alpha-CO (P213)
functional: r2SCAN+rVV10
formation energy: -0.35 eV atom⁻¹

palmierite-type Ba3Nb2O8 (R-3m), free holes
functional: r2SCAN+SOC
thermopower S with 1e+18 carriers/cm³ at 600 K: 826 μV K⁻¹
thermopower S with 1e+19 carriers/cm³ at 600 K: 628 μV K⁻¹
thermopower S with 1e+20 carriers/cm³ at 600 K: 430 μV K⁻¹
thermopower S with 1e+21 carriers/cm³ at 600 K: 232 μV K⁻¹

rhombohedral Ga2O3(0001) with a rhombohedral Al2O3(0001) overlayer
functional: r2SCAN+rVV10
work of separation per unit area: 3.02 J/m2
smallest cross-interface atomic separation: 2.01 Å
interfacial dipole energy: 0.346 eV

CdZn2In2O6 (R3m)
functional: r²SCAN
harmonic mean of the directional hole effective masses: 1.366 m₀